MgMnTe2 (No. 164) by PBE (remark: not the ground state) → net moment per formula unit 4.91 μB
ThAl4C4 (No. 87) by r²SCAN → net moment per formula unit 0.00 μB